Ag(Ti) solid solution by r2SCAN meta-GGA -> slope of the stacking-fault energy 2.461 mJ/m² per at.%, stacking-fault energy of the pure metal 18.212 mJ/m², volume added per dissolved atom 0.400 Å³